Simulation summary

Formula & Symmetry & Theory & Result \\
\hline
Ca₃Cu₄Ge₄ & Immm, orthorhombic & DFT-r2SCAN & principal EFG component Vzz at the Cu site -2.04 ×10²¹ V/m²; asymmetry parameter of the electric field gradient at Cu 0.56; Cu NQCC (absolute value) 10.8 MHz; highest ν_NQR(Cu) 5.69 MHz \\
Hf₂Zr₂O & P4/mmm, tetragonal & DFT-r2SCAN & principal EFG component Vzz at the Zr site 1.43 ×10²¹ V/m²; asymmetry parameter of the electric field gradient at Zr 0.69; Zr NQCC (absolute value) 6.09 MHz; highest ν_NQR(Zr) 1.69 MHz; principal EFG component Vzz at the O site -0.20 ×10²¹ V/m²; asymmetry parameter of the electric field gradient at O 0.00 \\